DFT results

1. TaWReS6 (Cm), sheet, 2 layers: r2SCAN+D3(BJ) cleavage energy Ecl 0.47 J/m²
2. Ba2SrTeO6 (R-3, No. 148), potassium-for-barium substitution (K(Ba)), Δμ at the growth limit of lowest defect ΔHf: r2SCAN with HSE06 band edges formation energy at the VBM for charge state +1 1.02 eV, formation energy at the VBM for charge state 0 0.95 eV, formation energy at the VBM for charge state -1 1.97 eV
3. Fe3IBr7 (P1): DFT-HSE06 calculated Eg 1.77 eV
4. WO3 (tungstic oxide) (P-421m, No. 113), nickel-for-tungsten substitution (Ni(W)): DD-RSH-CAM (remark: The perfect crystal gains by a distortion that a defect or a carrier set off in another calculation, so it is probably unstable at 0 K, and these numbers are for the undistorted form) transition level ε(2-/4-) measured from the VBM 2.25 eV, transition level ε(2-/4-) measured down from the CBM 1.14 eV
5. YMg2Ni2 (I4/mmm): DFT-r2SCAN unscreened free-carrier plasma energy ħω_p 4.97 eV, lowest of the three principal unscreened plasma energies 4.78 eV, lowest plasmon energy 11.23 eV, −ε′/ε″ (633 nm) 0.49, solar-weighted absorptance of an optically thick sample 33 %, fraction of daylight transmitted by a 10-nm-thick film 25 %
6. Sc3B5O12 (Pmna, No. 53): DFT-r2SCAN band gap pressure coefficient 5.1 meV/GPa, calculated band-gap deformation potential dE_g/d ln V -1.08 eV, calculated dE_g^dir/d ln V -1.20 eV, inverse volume compressibility 211 GPa
7. CsIrTe2 (R-3m): DD-r2SCANH calculated minimum direct band gap 1.643 eV
8. ZnInAl2AsSe4 (P1, No. 1): r2SCAN+rVV10 volume 24.8 Å^3/atom